{"compound": "triclinic CrTiF₆", "space_group": "P-1", "method": "r2SCAN+U", "energy offset ΔE to the next same-spin valence band [eV]": 2.14}
{"compound": "trigonal Gd₂PbAt₂", "space_group": "P-3m1", "method": "r2SCAN+rVV10", "energy offset ΔE to the next same-spin valence band [eV]": 0.00}
{"compound": "K4In3RuO8", "space_group": "R-3m", "method": "DFT-r2SCAN", "energy offset ΔE to the next same-spin valence band [eV]": 0.02}
{"compound": "Sr2AlVO5", "space_group": "Ima2", "method": "r2SCAN+U", "energy offset ΔE to the next same-spin valence band [eV]": 0.02}
{"compound": "monoclinic Ba₂NpMoO₆", "space_group": "C2/m", "method": "r2SCAN+U", "energy offset ΔE to the next same-spin valence band [eV]": 0.12}
{"compound": "PmAg2PuO6", "space_group": "R-3", "method": "DFT-r2SCAN", "energy offset ΔE to the next same-spin valence band [eV]": 0.00}
{"compound": "cubic PdHfF₆", "space_group": "Fm-3m", "method": "DFT-r2SCAN", "energy offset ΔE to the next same-spin valence band [eV]": 0.00}
{"compound": "NpTa2N5", "space_group": "Cmcm", "method": "DFT-r2SCAN", "energy offset ΔE to the next same-spin valence band [eV]": 0.03}
{"compound": "Fr4AmO5", "space_group": "C2", "method": "DFT-r2SCAN", "energy offset ΔE to the next same-spin valence band [eV]": 0.23}
{"compound": "orthorhombic Na₅TcO₄F₂", "space_group": "Amm2", "method": "DFT-r2SCAN", "energy offset ΔE to the next same-spin valence band [eV]": 0.13}
{"compound": "tavorite lithium manganese hydroxyphosphate", "method": "r2SCAN+U", "energy offset ΔE to the next same-spin valence band [eV]": 0.22}
{"compound": "tetragonal KBa₂IrO₄", "space_group": "I4/mmm", "method": "DFT-r2SCAN", "energy offset ΔE to the next same-spin valence band [eV]": 0.30}
{"compound": "triclinic Tb₆IrI₁₀", "space_group": "P-1", "method": "r2SCAN+rVV10", "energy offset ΔE to the next same-spin valence band [eV]": 0.01}
{"compound": "triclinic Ca₂Mn₂O₇", "space_group": "P-1", "method": "r2SCAN+U", "energy offset ΔE to the next same-spin valence band [eV]": 0.20}
{"compound": "monoclinic K₂CeScSe₄", "space_group": "P2/m", "method": "r2SCAN+rVV10", "energy offset ΔE to the next same-spin valence band [eV]": 1.46, "energy offset to the valence-band maximum of the other spin channel [eV]": 1.47}
{"compound": "Rb3TcCl7", "space_group": "Cm", "method": "r2SCAN+rVV10", "energy offset ΔE to the next same-spin valence band [eV]": 0.06}